Calculations on GaSc4InN6 (P3m1) with DFT-r2SCAN (remark: doubtful) yield a lattice thermal conductivity parallel to c (300 K) of 5.173 W/(m·K).
Calculations on LiNbO2 (P63/mmc) with DFT-r2SCAN (remark: doubtful: two programs disagree under PBEsol) yield a lattice thermal conductivity parallel to c (300 K) of 6.074 W/(m·K).